DFT results

* Zr₂ScYSb₂ (space group I4mm): DFT-r2SCAN unscreened Drude plasma energy 3.29 eV, minimum Drude plasma frequency over polarization directions 2.54 eV, lowest plasmon frequency 15.86 eV, solar absorptance at zero transmittance 49 %, visible light transmittance of a 10 nm film 35 %, width of the hyperbolic region 0.00 eV
* Mo₂NbTaC₃ (space group R3m): PET-MAD-S 1.6 (machine-learned potential) softest optical mode frequency at q = 0 (negative if unstable) 78.77 cm^-1